Calculated properties

crystal; symmetry; system; method; binding energy of one added He atom [eV]; volume that one added He atom takes up [Å³]; change of the cell's net moment with one He atom added [μB]
monoclinic La2LuZr4S10; Cm, No. 8; helium interstitial; DFT (r2SCAN); -0.49; 4.7; 0.00